compound & symmetry & functional & result \\
\hline
Au8Ag3Ga2 & Cmmm & PET-OMat-S (machine-learned potential) & unit cell volume 503.4 Å³; number of atoms in the cell 26 \\
PbTiAs₂O₈ & P3̄, trigonal & MACE-MPA-0 (machine-learned potential) & unit cell volume (12 atoms) 170.1 Å³ \\
ZnCd₂HgS₃Se & Pm, monoclinic & MACE-MPA-0 (machine-learned potential) & unit cell volume 206.1 Å³; number of formula units Z 1 \\
alpha′-CoFe & - & DFT-PBEsol & cell volume (Z = 1) 22.21 Å³ \\
LuZn₃Hf₃F₂₁ & P42₁2, tetragonal & PBE0 & unit cell volume 933.5 Å³; number of formula units Z 2 \\
La3SiI5 & P-1 & PET-OMAD-S (machine-learned potential) & cell volume V 703.4 Å³; number of formula units Z 2 \\
In₂SbAs & P4̄m2, tetragonal & RPBE+D3 & unit cell volume (4 atoms) 130.4 Å³ \\
Ca₂ZnO₃ & Immm, orthorhombic & DFT-HSE06 & unit cell volume 155.2 Å³; number of atoms in the cell 12 \\